{"compound": "Zr3SbS8", "space_group": "R-3m", "method": "r2SCAN+rVV10", "energy above hull [meV/atom]": 57, "cohesive energy [eV/atom]": 5.15, "states at Fermi level [per eV per atom]": 0.15, "unenhanced Sommerfeld coefficient [mJ/(mol K²)]": 4.3, "density [g/cm³]": 3.82, "formation energy with spin-orbit coupling [eV/atom]": -1.369}